We ran r2SCAN+rVV10 shifted to the HSE06 gap on InSe2H in Pc and found that its calculated onset above band gap is 0.86 eV, its onset of direct absorption at 10 per μm is 3.34 eV, its direct absorption at 589 nm is 0.71 per μm and its efficiency of an ideal solar cell 0.5 μm thick by direct absorption is 15.7 %. We ran r2SCAN+rVV10 shifted to the HSE06 gap on PmNaSe2 in R-3m (remark: 4f levels left out) and found that its calculated onset above band gap is 0.86 eV, its onset of direct absorption at 10 per μm is 3.41 eV, its direct absorption at 589 nm is 0.00 per μm and its efficiency of an ideal solar cell 0.5 μm thick by direct absorption is 1.3 %. We ran r2SCAN shifted to the HSE06 gap on ZrCaN2 in R-3m and found that its calculated onset above band gap is 0.73 eV, its onset of direct absorption at 10 per μm is 2.27 eV, its direct absorption at 589 nm is 0.00 per μm and its efficiency of an ideal solar cell 0.5 μm thick by direct absorption is 11.6 %. We ran r2SCAN+U shifted to the HSE06 gap on Co5O8 in C2 and found that its calculated onset above band gap is 0.12 eV, its onset of direct absorption at 10 per μm is 2.28 eV, its direct absorption at 589 nm is 0.95 per μm and its efficiency of an ideal solar cell 0.5 μm thick by direct absorption is 19.1 %.